DFT results

K2Na2GeO4 in C2/m; SevenNet-l3i5+D3(BJ) (machine-learned potential); lowest optical phonon at the zone centre (negative if imaginary): -137.1 cm⁻¹